Computed values

Calculations on Pd9Mg2Ca [P4/mmm, tetragonal] with r²SCAN yield a bulk resistivity times mean free path along the axis where the product is largest of 14.1 ×10⁻¹⁶ Ω m².
With r²SCAN, we obtain for Lu3SbO7 [P-1, triclinic] a mean atomic volume of 12.7 Å³/atom.
With r²SCAN, we obtain for Be2SnGeAs4 [I-4] a softest optical mode frequency at q = 0 (negative if unstable) of 92.61 1/cm.
With r2SCAN with HSE06 band edges, we obtain for the Al_{Si} defect in wurtzite-stannite ZnCu2SiS4 a transition level ε(0/-1) measured from the VBM of 0.16 eV and a transition level ε(0/-1) measured down from the CBM of 2.51 eV.
Calculations on strontium (001) on a Mo-terminated trimolybdenum silicide (001) substrate with r2SCAN+rVV10 yield a W_sep of 1.69 J/m2, a work of adhesion (capped at twice the metal surface energy) of 0.84 J/m2, an equilibrium wetting angle θ_eq of 0 deg and a film–substrate separation of 2.05 Å.
With QSGW, we obtain for SnIn2Te [I-42d, tetragonal] a minimum direct band gap (QSGW) of 0.31 eV.
Calculations on AgZr2N [Cmcm, orthorhombic] with r²SCAN yield a zirconium 4d density of states at the Fermi energy per eV per zirconium atom of 0.51, a silver 4d density of states at the Fermi energy per eV per silver atom of 0.042 and a nitrogen 2p density of states at the Fermi energy per eV per nitrogen atom of 0.061.
With vdW-DF2, we obtain for ZrHfLaKO6 [Cm, monoclinic] a m_e* of 0.57 m0.